DFT results

Crystal	Space group	Functional	Resistivity times mean free path along worst axis [×10⁻¹⁶ Ω m²]
La4RuPd	C2/c	DFT (r2SCAN)	28.5